First-principles data

Q: What does GGA-PBEsol give for EuCuAs (I41md)?
A: The cell volume (12 atoms) is 240.9 Å³.

Q: What does r²SCAN give for half-Heusler MgNiSb (F-43m)?
A: The cell volume (Z = 4) is 219.6 Å³.

Task: estimate the AM05 result for SnSiO4 (Cmmm).
Answer: cell volume 121.7 Å³, number of atoms in the cell 12 and volume per atom 10.14 Å³

Q: What does r²SCAN give for ScCr2B6 (P6/mmm)?
A: The cell volume is 75.87 Å³ and the number of atoms in the cell is 9.

Q: What does r²SCAN give for Os2Pt (Cmcm)?
A: The cell volume (12 atoms) is 173.5 Å³ and the volume per atom is 14.46 Å³.

Task: estimate the r²SCAN result for YTaO4 (P-4m2).
Answer: cell volume (6 atoms) 68.59 Å³

Q: What does LDA give for BN (P-6m2)?
A: The cell volume is 34.61 Å³ and the number of atoms in the cell is 4.

Task: estimate the r²SCAN result for WIrNi4 (F-43m).
Answer: cell volume 279.5 Å³ and number of formula units Z 4

Task: estimate the r²SCAN result for VCu3 (Pm-3m).
Answer: cell volume 50.36 Å³ and number of atoms in the cell 4

Task: estimate the r2SCANh result for ordered Mg0.5Zn0.5S (Pna2_1).
Answer: cell volume 337.9 Å³ and number of atoms in the cell 16

Q: What does r2SCAN+U give for Na8V15O27 (Cm)?
A: The cell volume (Z = 2) is 1095 Å³.

Task: estimate the PBE+U result for orthorhombic perovskite TbCoO3.
Answer: cell volume (20 atoms) 211.0 Å³

Task: estimate the r²SCAN result for AuAl (Pm-3m).
Answer: cell volume (Z = 1) 32.21 Å³

Q: What does rev-vdW-DF2 give for zinc-blende CuBr?
A: The cell volume is 182.9 Å³, the number of atoms in the cell is 8 and the volume per atom is 22.86 Å³.

Q: What does GGA-PBE give for PbGeTeSe (Pmn2_1)?
A: The cell volume is 233.3 Å³ and the number of formula units Z is 2.

Q: What does PET-OMat-S (machine-learned potential) give for PtCu2Al4 (Cmmm)?
A: The cell volume (Z = 2) is 208.1 Å³.

Q: What does GGA-PBEsol give for LaYNb2O8 (C2)?
A: The cell volume (24 atoms) is 307.3 Å³.

Q: What does TM give for ordered Ga0.5Al0.5As0.25Sb0.75 (C2) (remark: doubtful: the cell isn't fully relaxed)?
A: The cell volume (16 atoms) is 432.2 Å³ and the volume per atom is 27.01 Å³.

Q: What does MACE-MPA-0 (machine-learned potential) give for LuV (R-3m) (remark: not the ground state)?
A: The cell volume (hexagonal axes, 6 atoms) is 129.5 Å³.

Q: What does TM give for ordered Zr2Si0.5Ge0.5 (I422)?
A: The cell volume is 233.0 Å³ and the number of atoms in the cell is 12.

Task: estimate the r²SCAN result for Li5AgCu (Imm2).
Answer: cell volume (14 atoms) 220.8 Å³

Task: estimate the PBEsol+D3 result for Ga5AlSb5As (P3m1).
Answer: cell volume (12 atoms) 326.1 Å³ and volume per atom 27.18 Å³

Q: What does r2SCAN+rVV10 give for Cu2BeSnTe4 (I-42m)?
A: The cell volume (16 atoms) is 425.8 Å³.

Task: estimate the GGA-PBEsol result for WSiGe2 (P-4m2).
Answer: cell volume 87.61 Å³ and number of atoms in the cell 4